crystal; symmetry; system; theory; remark; result
Heusler Ni2MnSb; Fm-3m; (111) surface, ending in Ni over Sb; r2SCAN; -; electron work function 4.16 eV
orthorhombic BaSmCuS₃; Cmcm; -; r²SCANh; 4f levels left out; "calculated smallest direct band-gap energy E_g,dir 2.23 eV; bandgap calculated with spin–orbit coupling (SOC) 1.99 eV"